Computed values

* Na3AlF6 in P21/c: r2SCAN constant-volume heat capacity (Cv, 50 K) 36 J/(mol K), constant-volume heat capacity (Cv, 100 K) 98 J/(mol K), constant-volume heat capacity (Cv, 200 K) 174 J/(mol K), constant-volume heat capacity (Cv, 298 K) 207 J/(mol K), constant-volume heat capacity (Cv, 600 K) 237 J/(mol K), constant-volume heat capacity (Cv, 1000 K) 245 J/(mol K) [observed: heat capacity = 215.89 J/(mol K) (298 K)]
* NiIr2Ge3 in R-3c, no. 167: r2SCAN formation energy relative to the convex hull 45 meV atom⁻¹, cohesive energy Ec 5.38 eV/atom, DOS at the Fermi level 0.39 per eV per atom, bare Sommerfeld coefficient 5.46 mJ/(mol K²), D_calc 11.76 g/cm3, formation energy per atom including spin-orbit coupling -0.280 eV/atom
* Sr2Au in Fm-3m: LDA lowest q = 0 optical phonon frequency ν_opt (minus sign if imaginary) 92.83 1/cm, linear CTE α_avg (300 K) 19.93 ppm/°C, average Grüneisen parameter at room temperature 1.511, constant-pressure heat capacity at room temperature 77.67 J/(mol K), entropy (298.15 K) 154.14 J/(mol K)
* YNiB2 in Amm2, no. 38, +0.75% uniaxial strain along [100]: PBEsol+DMFT Sommerfeld coefficient 6.728 mJ/(mol K²)
* Mn2ZrGe4O12 in P4/nbm, no. 125: r2SCAN+U constant-volume heat capacity (Cv, 50 K) 46 J/(mol K), constant-volume heat capacity (Cv, 100 K) 141 J/(mol K), constant-volume heat capacity (Cv, 200 K) 272 J/(mol K), constant-volume heat capacity (Cv, 298 K) 346 J/(mol K), constant-volume heat capacity (Cv, 600 K) 431 J/(mol K), constant-volume heat capacity (Cv, 1000 K) 458 J/(mol K)
* Y6Ag2N in P2_1/c, no. 14: r2SCAN formation energy relative to the convex hull 23 meV atom⁻¹, cohesive energy Ec 4.48 eV/atom, DOS at the Fermi level 0.70 per eV per atom, bare Sommerfeld coefficient 14.85 mJ/(mol K²), D_calc 5.63 g/cm3
* Ti5Ir in Cmmm, no. 65: r2SCAN formation energy relative to the convex hull 51 meV atom⁻¹, cohesive energy Ec 5.45 eV/atom, DOS at the Fermi level 0.84 per eV per atom, bare Sommerfeld coefficient 11.94 mJ/(mol K²), D_calc 7.36 g/cm3, formation energy per atom including spin-orbit coupling -0.358 eV/atom
* Mn5B2 in C2/c, no. 15, +1% uniaxial strain along [010]: PBEsol+DMFT Sommerfeld coefficient 37.723 mJ/(mol K²)
* Zr2AlSi2 in Immm, no. 71: r2SCAN formation energy relative to the convex hull 4 meV atom⁻¹, cohesive energy Ec 5.65 eV/atom, DOS at the Fermi level 0.41 per eV per atom, bare Sommerfeld coefficient 4.80 mJ/(mol K²), D_calc 5.14 g/cm3
* Nb4C3P in P6_3/mmc, no. 194: r2SCAN formation energy relative to the convex hull 20 meV atom⁻¹, cohesive energy Ec 7.25 eV/atom, DOS at the Fermi level 0.24 per eV per atom, bare Sommerfeld coefficient 4.56 mJ/(mol K²), D_calc 7.35 g/cm3
* LaGaSb2 in C222_1, no. 20: r2SCAN+rVV10 formation energy relative to the convex hull 35 meV atom⁻¹, cohesive energy Ec 4.04 eV/atom, DOS at the Fermi level 0.22 per eV per atom, bare Sommerfeld coefficient 2.12 mJ/(mol K²), D_calc 6.82 g/cm3, formation energy per atom including spin-orbit coupling -0.831 eV/atom
* Mn3Pd2Au4 in P-1: r2SCAN formation energy relative to the convex hull 45 meV atom⁻¹, cohesive energy Ec 3.84 eV/atom, DOS at the Fermi level 0.31 per eV per atom, bare Sommerfeld coefficient 6.57 mJ/(mol K²), D_calc 13.29 g/cm3, formation energy per atom including spin-orbit coupling -0.344 eV/atom